DFT-r2SCAN run on tetragonal intermetallic Sr8Pd5Au (I-4, tetragonal), Ca_Sr (next to 1 Au and 2 Pd), 1 out of 16 finished: length of lattice vector a = 9.401 Å, c-axis length = 9.352 Å, average of the 3 shortest interatomic distances from the doping site = 2.997 Å, change in cell volume per atom = -1.030 %
DFT-r2SCAN run on monoclinic palladium aluminum boride (Pd8Al2B) (C2/m, monoclinic) finished: CIELAB lightness L* = 81, CIE a* = -1, CIE 1976 b* coordinate = 3, chroma C* = 3
r2SCAN+rVV10 run on a-SiC:H (34 at.% Si, 52 at.% C and 14 at.% H, mass density 2.204 g cm⁻³) (remark: a learned potential made the glass; this method failed its lab check; its conductivities tend to be low) finished: thermal conductivity (Allen-Feldman, 100 K) = 0.375 W/mK, thermal conductivity (Allen-Feldman, 150 K) = 0.582 W/mK, thermal conductivity (Allen-Feldman, 200 K) = 0.730 W/mK, thermal conductivity (Allen-Feldman, 250 K) = 0.833 W/mK, thermal conductivity (Allen-Feldman, 400 K) = 0.995 W/mK, thermal conductivity (Allen-Feldman, 500 K) = 1.04 W/mK
DFT-HSE06 run on tetragonal copper aluminum tin selenide (CuAlSnSe4) (I-4, tetragonal) finished: theoretical smallest direct gap = 1.24 eV, theoretical band gap with SOC = 1.15 eV [observed: CuAlSnSe4 (tetragonal): band gap 1.9 eV]